First-principles data

- MgZn3Ti2O8 (C2/m): HSE06 theoretical direct gap Eg^dir 4.08 eV
- CaIr2Si2 (I4/mmm): phonons alone in r2SCAN, at 300 K r2SCAN electron mean free path at 300 K 15.8 nm
- WOsB4 (P-6m2): r2SCAN formation enthalpy -0.30 eV/atom
- ScSiB (P-6m2): PBEsol, fully quasi-harmonic fully quasi-harmonic average linear thermal expansivity at 300 K using the PBEsol functional 9.0 ×10⁻⁶ K⁻¹
- Ti2FeCu2 (I4/mmm): r2SCAN largest local moment 1.73 μ_B, magnetization 0.04 T, spin polarization ratio at the Fermi energy (absolute value) 8 %, energetic preference for ferromagnetism over the lowest-lying alternative ordering 1 meV per magnetic atom
- NiAs-type cobalt(II) selenide (P6_3/mmc): r2SCAN+rVV10 magnetization M 0.69 μB per atom
- ThCuBeSi2 (I-4m2): r2SCAN+rVV10 magnetization M 0.00 μB per atom
- antifluorite Li2Te (Fm-3m), at 4.5 GPa: PBEsol unit-cell parameter a 6.183 Å, volumetric mass density 3.976 g/cm³, average nearest-neighbor distance 2.677 Å, d_min(Te–first shell) 2.677 Å, longest center-to-vertex distance in the Te coordination polyhedron 2.677 Å, volumetric strain -12.05 % [observed: Li2Te (antifluorite, Fm-3m) at ambient pressure: a = 6.504 Å; Li2Te (fluorite, Fm-3m) at ambient pressure: density = 3.39 g/cm³ (X-ray)]